{"compound": "Ag3Zn", "space_group": "Pm-3m", "method": "TPSS", "conventional cell volume [Å³]": 65.14, "number of formula units Z": 1, "volume per atom [Å³]": 16.28}
{"compound": "InAl4P4Sb", "space_group": "R3m", "method": "GAM", "conventional cell volume (hexagonal axes) [Å³]": 701.7, "number of atoms in the cell": 30}
{"compound": "Na4ScO2F3", "space_group": "R-3m", "method": "r²SCAN", "conventional cell volume (hexagonal axes, 30 atoms) [Å³]": 354.6}
{"compound": "Mg4TeSe3", "space_group": "Pm-3m", "method": "r²SCAN", "conventional cell volume [Å³]": 175.7, "number of formula units Z": 1}
{"compound": "KRbNaInF6", "space_group": "F-43m", "method": "r²SCAN", "conventional cell volume [Å³]": 636.3, "number of atoms in the cell": 40, "volume per atom [Å³]": 15.91}
{"compound": "C6H8Tl2O4", "space_group": "P-1", "method": "rVV10", "conventional cell volume (20 atoms) [Å³]": 218.2}
{"compound": "CrSb(PO4)2", "space_group": "P21/m", "method": "r2SCAN+U", "conventional cell volume (24 atoms) [Å³]": 302.6, "volume per atom [Å³]": 12.61}
{"compound": "BeAg2I4", "space_group": "I-42m", "method": "GFN1-xTB (tight binding)", "conventional cell volume [Å³]": 494.3, "number of formula units Z": 2, "volume per atom [Å³]": 35.31}
{"compound": "alpha′-CoFe", "method": "PET-OMat-S (machine-learned potential)", "conventional cell volume (Z = 1) [Å³]": 22.95, "volume per atom [Å³]": 11.48}
{"compound": "RbAuF4", "space_group": "C2/m", "method": "r²SCAN", "conventional cell volume (12 atoms) [Å³]": 238.7}
{"compound": "InAlSeTe", "space_group": "Pm", "method": "PET-OMat-S+D3(BJ) (machine-learned potential)", "conventional cell volume [Å³]": 236.4, "number of atoms in the cell": 8}
{"compound": "cuprite Cu2O", "method": "MACE-MPA-0+D3(BJ) (machine-learned potential)", "conventional cell volume (Z = 2) [Å³]": 76.59}
{"compound": "ZnTiF6", "space_group": "Fm-3m", "method": "r2SCAN+D3(BJ)", "conventional cell volume [Å³]": 463.9, "number of atoms in the cell": 32}
{"compound": "hexagonal SrNiO3", "space_group": "P63/mmc", "method": "PET-MAD-S 1.6 (machine-learned potential)", "conventional cell volume [Å³]": 119.1, "number of atoms in the cell": 10, "volume per atom [Å³]": 11.91}
{"compound": "ordered HgSe0.5Te0.5", "space_group": "P-4m2", "method": "PBE", "conventional cell volume (4 atoms) [Å³]": 136.6}
{"compound": "NaScO2", "space_group": "I4_1/amd", "method": "MACE-MPA-0+D3(BJ) (machine-learned potential)", "conventional cell volume (16 atoms) [Å³]": 181.4}
{"compound": "Co5PbGe", "space_group": "P4/mmm", "method": "r²SCAN", "remark": "doubtful: the cell isn't fully relaxed", "conventional cell volume (Z = 1) [Å³]": 97.36}
{"compound": "Rb2KTcO4", "space_group": "I-4", "method": "MACE-MPA-0 (machine-learned potential)", "conventional cell volume (Z = 2) [Å³]": 344.4, "volume per atom [Å³]": 21.52}
{"compound": "Sr4MnO6", "space_group": "R-3c", "method": "PBE+U", "conventional cell volume (hexagonal axes, 66 atoms) [Å³]": 984.7}
{"compound": "OsSn4As4", "space_group": "P1", "method": "r²SCAN", "conventional cell volume (Z = 1) [Å³]": 218.7}
{"compound": "La4GaSnGe4", "space_group": "P4/m", "method": "r²SCAN", "conventional cell volume [Å³]": 259.4, "number of formula units Z": 1}
{"compound": "SnO", "space_group": "Cmce", "method": "HSE06+D3", "conventional cell volume [Å³]": 286.8, "number of formula units Z": 8, "volume per atom [Å³]": 17.93}
{"compound": "zinc-blende SnC", "method": "AFQMC", "conventional cell volume (Z = 4) [Å³]": 127.1}
{"compound": "RbCo2F6", "space_group": "C2/m", "method": "r2SCAN+U", "conventional cell volume (36 atoms) [Å³]": 590.0}